Calculated properties

At the r²SCAN level, PtNi in R-3m, no. 166 (AFM, alternating (10-11) planes) shows a magnetic moment per atom of 0.00 Bohr magnetons per atom. In experiments on PtNi (disordered, Fm-3m), the saturation moment per atom is 0.25 μB (disordered, vibrating sample magnetometer).